Simulation summary

Pd4PtAg4 (I4/mmm) (uniaxial ε_[001] = +2%, ε_⊥ = 0) was studied in r2SCAN meta-GGA (remark: without LO-TO splitting), where its highest phonon wavenumber at q = 0 (without LO–TO splitting) equals 168 cm^-1. the (0 1 0) Mg3ZnO4 surface (Cm) (thickness t = 8.2 Å) was studied in HISS, where its calculated smallest direct gap equals 5.000 eV. Within r2SCAN meta-GGA, Sc8CAs3S3 (R-3m) is found to have a number of 4p electrons per arsenic atom in filled states of 4.1, a band center ε_4p − E_F of occupied As states of -3.26 eV, a number of 3p electrons per sulfur atom in filled states of 4.8 and a band center ε_3p − E_F of occupied S states of -5.30 eV. A Ca substitutional on C in 4H-carborundum (Wyck. 2b, frac. coords. 1/3 2/3 0.44) was studied in DD-RSH-CAM, where its trap level E_t − E_v (4+/3+) equals 0.59 eV, its trap depth E_c − E_t (4+/3+) equals 2.77 eV, its trap level E_t − E_v (3+/2+) equals 1.14 eV, its trap depth E_c − E_t (3+/2+) equals 2.22 eV, its trap level E_t − E_v (0/2-) equals 2.93 eV and its trap depth E_c − E_t (0/2-) equals 0.43 eV. Within r2SCAN meta-GGA, a complex of a vacancy on the O sublattice and a N substitutional on O in corundum (aluminum(III) oxide) is found to have a trap level E_t − E_v (4+/3+) of -0.16 eV, a trap level E_t − E_v (3+/2+) of -0.01 eV, a trap level E_t − E_v (2+/+) of 1.17 eV, a trap level E_t − E_v (+/0) of 3.23 eV and a trap level E_t − E_v (0/-) of 3.93 eV. Within HSE06 + spin-orbit coupling, the ZnS0.1875Te0.8125/MgS0.1875Se0.8125 heterojunction on a (001) InP substrate is found to have a band offset CBM(MgS0.1875Se0.8125) − CBM(ZnS0.1875Te0.8125) of -0.0491 eV, a band offset VBM(ZnS0.1875Te0.8125) − VBM(MgS0.1875Se0.8125) of 1.79 eV, a calculated band gap E_g of ZnS0.1875Te0.8125 of 1.87 eV and a calculated band gap E_g of MgS0.1875Se0.8125 of 3.61 eV. Within r2SCAN+rVV10, Ba2Rh (P63mc) is found to have an exfoliation energy normalised by in-plane area of 25.7 meV/Å^2, a per-atom exfoliation energy of 150 meV per atom, a monolayer density of states at the Fermi level of 0.81 per eV per atom, a single-layer work function Φ of 2.24 eV and a monolayer thickness excluding van der Waals radii of 3.17 Å. MgAl2Si2 (P-3m1) was studied in r2SCAN meta-GGA, where its plasma energy ħω_p equals 1.9 eV, its root mean square electron velocity on the Fermi surface equals 0.44 ×10⁶ m/s, its logarithmic average phonon frequency ω_log equals 18 meV, its coupling-weighted RMS phonon energy equals 26 meV, its Eliashberg function moment 2∫ω α²F(ω) dω equals 180 meV² and its λ-weighted median phonon energy equals 18 meV. Within r2SCAN with HSE06 band edges, Si vacancy in Mg2Si2As3P (C2) (remark: further charges may be stable) is found to have a trap level E_t − E_v (2+/+) of 0.53 eV, a trap depth E_c − E_t (2+/+) of 1.31 eV, a trap level E_t − E_v (+/0) of 0.61 eV, a trap depth E_c − E_t (+/0) of 1.23 eV, a trap level E_t − E_v (0/2-) of 1.64 eV and a trap depth E_c − E_t (0/2-) of 0.20 eV. Sc11Mg9Zn4 (Cmmm) was studied in r2SCAN meta-GGA, where its number of 3d electrons per scandium atom in filled states equals 2.1, its band center ε_3d − E_F of occupied Sc states equals -1.06 eV, its number of 3d electrons per zinc atom in filled states equals 9.9 and its band center ε_3d − E_F of occupied Zn states equals -7.30 eV. Within r2SCAN + spin-orbit coupling, NaCuO (I4/mmm) (remark: The holes are so heavy that they may hop rather than move in bands, which the calculation assumes) is found to have a thermopower S (undoped, T = 900 K) of -847 uV/K. Within r2SCAN+rVV10, the NaCl-type NdS(100)/hexagonal LaZn5(10-10) interface is found to have a work of separation (WoS) of 1.41 J/m^2, a shortest nearest-neighbour distance across the interface of 2.40 Å and a contact potential difference Φ(NdS) − Φ(LaZn5) of -1.81 eV. Within r2SCAN+rVV10, a tetragonal ZnGeAs2(110)/tetragonal Ga2AsP(100) [zincblende (110)] junction (remark: not checked against measurements) is found to have a band offset VBM(ZnGeAs2) − VBM(Ga2AsP) of 0.26 eV and a band offset CBM(ZnGeAs2) − CBM(Ga2AsP) of -0.54 eV. ZrPt2Zn3 (P6/mmm) was studied in r2SCAN meta-GGA, where its abs. cross section per particle volume (small sphere in water, 400–700 nm) equals 18 μm²/μm³ and its abs. cross section per particle volume (small sphere in water, 700–1350 nm) equals 4.0 μm²/μm³. ScCu2Al (Fm-3m) was studied in r2SCAN meta-GGA, where its incompressibility equals 119 GPa. Within r2SCAN+rVV10 with HSE06 band edges, an O substitutional on Cl in TlRe3Se4Cl2 (P-1) (most favourable growth environment for this defect, position 2i, (x, y, z) = (0.08, 0.92, 0.24)) (remark: further charges may be stable) is found to have a formation energy for E_F in the middle of the band gap of 1.03 eV. Cs4RbCuSb2 (R-3m) was studied in r2SCAN+rVV10, where its minimum copper–antimony bond distance d_min equals 2.48 Å, its minimum cesium–copper bond distance d_min equals 3.74 Å, its minimum cesium–antimony bond distance d_min equals 3.79 Å and its minimum cesium–rubidium bond distance d_min equals 3.94 Å. Within HSE06 hybrid DFT, a (0 1 0)-oriented surface of gunningite (ZnSO4·H2O) (half a plane of Zn termination above 2 O, from the bulk band edges) is found to have a VBM depth below vacuum of 9.2 eV. La5In4Ga (P4/mmm) was studied in r2SCAN meta-GGA, where its CIELAB lightness L* equals 83, its color coordinate a* equals -5, its b* equals 2 and its CIELAB chroma equals 5. Cu2HfTe3 (C2/m) was studied in r2SCAN meta-GGA, where its average Bader charge of Cu equals 0.12 e, its average Bader charge of Hf equals 1.77 e and its average Bader charge of Te equals -0.67 e. Within r2SCAN + spin-orbit coupling, mobile holes (h⁺) in AgSnAsTe3 (P21/m) (remark: The undoped crystal's own electrons and holes change the coefficient by 10 μV/K or more up to 10¹⁹ per cm³ at 600 K and up to 10²⁰ at 900 K, and the second set's often at heavier doping and lower temperature too. Those values, of which some even have their sign reversed, hang on the gap, and on giving electrons and holes the same relaxation time. r2SCAN usually makes a gap too narrow. HSE06 gives these bands a gap of 0.54 eV) is found to have a highest power factor normalised by the relaxation time at room temperature of 19 ×10¹⁰ W/(m K² s), a highest power factor normalised by the relaxation time at 600 K of 28 ×10¹⁰ W/(m K² s) and a highest power factor normalised by the relaxation time at 900 K of 35 ×10¹⁰ W/(m K² s). Within r2SCAN meta-GGA, Sr3ScIn12 (P4/mmm) is found to have an interband imaginary permittivity ε″ at 0.5 eV of 103, an interband imaginary permittivity ε″ at 0.75 eV of 76, an interband imaginary permittivity ε″ at 1 eV of 56, an interband imaginary permittivity ε″ at 1.25 eV of 41, an interband imaginary permittivity ε″ at 1.5 eV of 31 and an interband imaginary permittivity ε″ at 2 eV of 16. Within r2SCAN meta-GGA, LaNi2GeAs (P4/nmm) is found to have a lowest principal value of ρ_e-ph at room temperature from r2SCAN with any correction for spin-orbit interaction of 22.87 uOhm cm. Within r2SCAN+rVV10, Sr4CeTh3P8 (R-3m) is found to have a V/N of 27 Å^3/atom.